First-principles data

- HfO₄Zr (space group Pc, #7), Ta_Hf–Al_Zr complex, chemically ordered alloy: HSE06 (remark: some electrons of Al_Zr–Ta_Hf(-5) may be the host's own; Al_Zr–Ta_Hf(-5) may not be converged; shallow levels aren't counted) min. stable charge state -5 e
- α-quartz O₂Si (space group P3₂21, #154), N_O–As_Si complex: HSE06 (remark: the host may rearrange around As_Si–N_O(-2); shallow levels aren't counted) min. stable charge state -2 e
- α-Al2O3 (space group R-3c), Ga on Al's site next to Mg on Al's site: HSE06 (remark: some electrons of Ga_Al–Mg_Al(-3) may be the host's own; shallow levels aren't counted) min. stable charge state -3 e
- HfO₄Si (space group I4₁/amd, #141), Ti_Hf–F_O complex: HSE06 (remark: some electrons of F_O–Ti_Hf(-4) may be the host's own; shallow levels aren't counted) min. stable charge state -4 e
- beta-Ga₂O₃, S_O–N_O complex: HSE06 (remark: shallow levels aren't counted) min. stable charge state -1 e
- MgO, V_Mg–V_Mg complex: HSE06 (remark: v_Mg–v_Mg(-4) may not be converged; shallow levels aren't counted) min. stable charge state -4 e
- C (space group Fd-3m), Be on C's site next to interstitial C: HSE06 (remark: shallow levels aren't counted) min. stable charge state -2 e
- baddeleyite-type HfO₂, V_Hf–Zr_Hf complex: HSE06 (remark: Zr_Hf–v_Hf(-4) may not be converged; shallow levels aren't counted) min. stable charge state -4 e
- 3C-CSi, V_Si–Al_Si complex: HSE06 (remark: Al_Si–v_Si can rearrange into a lower defect; shallow levels aren't counted) min. stable charge state -2 e